First-principles data

Cu2Mg(PO4)2 (P1) was studied in r2SCAN and HSE06, where its highest polar LO phonon frequency equals 1203 cm^-1.
Al2CO (R-3m) (+1.5% biaxial strain parallel to (10-10)) was studied in TASK, where its theoretical minimum direct band gap equals 1.993 eV.
Within HSE06, of the electrons alone, at long wavelengths, LaAs2 (P21/c) is found to have a birefringence Δn of 0.305 and a refractive index n of 3.890.
Within r2SCAN meta-GGA, Sr4AgAu (P4/mmm) is found to have a heat of formation of -0.3 eV atom⁻¹.
Within r2SCAN+U, Li3Mn4PaO12 (Im-3) is found to have a V/N of 9 A^3/atom.
CaCu2Au4 (I4/mmm) was studied in r2SCAN meta-GGA, where its ε″ (interband, 0.5 eV) equals 26, its ε″ (interband, 0.75 eV) equals 31, its ε″ (interband, 1 eV) equals 48, its ε″ (interband, 1.25 eV) equals 27, its ε″ (interband, 1.5 eV) equals 23 and its ε″ (interband, 2 eV) equals 12.
Within r2SCAN meta-GGA, DyCu2BS4 (P3121) is found to have a G-modulus of 42 GPa and an elastic modulus of 110 GPa.
Within r2SCAN+U, NaV(AsO4)(CO3) (P21) is found to have an E_VBM − E_VBM(opposite spin) of 0.74 eV and a spin splitting between the conduction band edges of 0.73 eV.
Y4Ni3Rh (Pmm2) was studied in r2SCAN meta-GGA, where its volume-normalized absorption cross section of a small nanosphere in water (400–700 nm) equals 16 μm²/μm³ and its volume-normalized absorption cross section of a small nanosphere in water (700–1350 nm) equals 4.5 μm²/μm³.
Li substituting for Sr (Li_Sr) in monazite-type SrSeO4 was studied in DD-RSH-CAM (remark: further charges may be stable), where its E(+/-) - E_VBM equals 2.58 eV and its E_CBM - E(+/-) equals 6.07 eV.
Within r2SCAN+D3(BJ), SrOBr (C2/m) (under 6 GPa pressure) is found to have a frequency of the lowest Γ-point optical mode (negative values denote imaginary frequencies) of 90.74 cm^-1.
MnN2Cl2 (C2/m) was studied in r2SCAN+rVV10, where its net magnetic moment μ equals 0.0 μB/atom.